Simulation summary

Formula	Space group	Method	Result
InCrMo₂O₈	P3̄m1, #164	HSE06	sizes of the largest moments within atomic spheres (Cr) 2.40 μB
GdY₃Fe₄O₁₂	Pm, #6	HSE06	sizes of the largest moments within atomic spheres (Gd) 6.86 μB; sizes of the largest moments within atomic spheres (Fe) 3.99 μB